Computed values

We ran r²SCAN on tetragonal AgPd₃ [I4/mmm, No. 139] and found that its states at the Fermi level is 1.04 per eV per atom. We ran r²SCAN on monoclinic Ta₃Hf₂Si₄ [P2₁/c, No. 14] and found that its states at the Fermi level is 0.29 per eV per atom.